DFT results

| Compound | Symmetry | Theory | 3d-projected electron count per Sc site in the occupied bands | EF-referenced center of mass of the occupied Sc 3d partial DOS [eV] | 4d-projected electron count per Zr site in the occupied bands | EF-referenced center of mass of the occupied Zr 4d partial DOS [eV] | 3d-projected electron count per Co site in the occupied bands | EF-referenced center of mass of the occupied Co 3d partial DOS [eV] |
|---|---|---|---|---|---|---|---|---|
| ScZrCoPt | F-43m | DFT-r2SCAN | 1.8 | -2.69 | 3.2 | -2.74 | 7.8 | -2.45 |